1. BaV3Sb5 (Cmmm): DFT-r2SCAN magnetic moment per formula unit 1.64 μB
2. CaCrO2 (P4/mmm): TPSS (remark: not the ground state) magnetic moment per formula unit 3.04 μB
3. Li2CdUCl8 (P2/m): r²SCAN+U magnetic moment per formula unit 2.00 μB
4. SbCl3 (R-3): r²SCAN+D4 magnetic moment per formula unit 0.00 μB
5. Ba3Cu3Sc4O12 (I4/mcm): DFT-r2SCAN magnetic moment per formula unit 3.00 μB
6. Ba2SmCu3O6 (P4/mmm): mBEEF (remark: other calculations of this phase find no net moment) magnetic moment per formula unit 4.35 μB
7. TcRu3O (P-3m1): DFT-r2SCAN magnetic moment per formula unit 0.00 μB
8. Cs2CuNbSe4 (Fddd): r²SCAN+rVV10 magnetic moment per formula unit 0.00 μB
9. W5Re3 (P-4m2): DFT-r2SCAN magnetic moment per formula unit 0.00 μB
10. CsVMo2O8 (P-3m1): DFT-r2SCAN (remark: other calculations of this phase find no net moment) magnetic moment per formula unit 2.00 μB
11. nickel selenide (P4/nmm): r²SCAN+rVV10 magnetic moment per formula unit 0.00 μB
12. FeNi6Ge (Fm-3m): DFT-r2SCAN magnetic moment per formula unit 6.11 μB
13. Pb4MnSe2Te3 (I4mm): DFT-PBEsol (remark: not the ground state) magnetic moment per formula unit 5.00 μB
14. Ba7Ru4O15Br2 (R-3m): DFT-r2SCAN (remark: the magnetic order is undecided) magnetic moment per formula unit 2.00 μB
15. MnHfO3 (R-3): r²SCAN+U magnetic moment per formula unit 0.00 μB
16. CaLaN4 (P4/mmm): r²SCAN+rVV10 magnetic moment per formula unit 0.00 μB
17. CrFe5Ni (R3m): DFT-PBEsol (remark: doubtful; another spin order may be lower) magnetic moment per formula unit 5.02 μB
18. TlMoF6 (C2/m): DFT-r2SCAN (remark: the magnetic order is undecided) magnetic moment per formula unit 1.00 μB
19. PdCo (P-3m1): DFT-PBE (remark: not the ground state) magnetic moment per formula unit 0.00 μB
20. La2FeCuGe2 (P-6m2): DFT-PBEsol (remark: another spin order may be lower) magnetic moment per formula unit 2.57 μB
21. LaHf2Ir2 (I4/mmm): DFT-r2SCAN magnetic moment per formula unit 0.00 μB
22. GdPt3 (Pm-3m): DFT-r2SCAN magnetic moment per formula unit 0.00 μB
23. Ba4Pb3CrO12 (P2/m): PBE+U (remark: another spin order may be lower) magnetic moment per formula unit 2.0 μB
24. IrSBr (C2/m): r²SCAN+rVV10 magnetic moment per formula unit 0.00 μB
25. K2HgTe2 (Ibam): DFT-r2SCAN magnetic moment per formula unit 0.00 μB
26. ferric hydroxide (Cc): r²SCAN+U+rVV10 magnetic moment per formula unit 0.00 μB
27. FeCoPtAu5 (Pmm2): DFT-r2SCAN (remark: another spin order may be lower) magnetic moment per formula unit 5.36 μB
28. ThP (Fm-3m): DFT-r2SCAN magnetic moment per formula unit 0.00 μB
29. Ni3RhPt2 (C2/m): DFT-r2SCAN magnetic moment per formula unit 3.57 μB
30. Mn8C (Fm-3m): DFT-PBEsol (remark: doubtful; another spin order may be lower) magnetic moment per formula unit 0.68 μB
31. NiPd (P-3m1): DFT-PBEsol (remark: another spin order may be lower) magnetic moment per formula unit 0.99 μB
32. MnPt8 (I4/mmm): r²SCAN+rVV10 magnetic moment per formula unit 5.32 μB